First-principles data

- PtP2S6 [C2/m, #12]: a fit to the RPA's screening (on r²SCAN's bands) inverse range of the screening 1.22 Å⁻¹
- YNb3O6 [R32, #155]: a fit to the RPA's screening (on r²SCAN's bands) inverse range of the screening 1.40 Å⁻¹
- MgInAlS4 [I-4, #82]: a fit to the RPA's screening (on r²SCAN's bands) inverse range of the screening 1.21 Å⁻¹
- Sc24Al40O95S [P1, #1]: a fit to the RPA's screening (on r²SCAN's bands) inverse range of the screening 1.43 Å⁻¹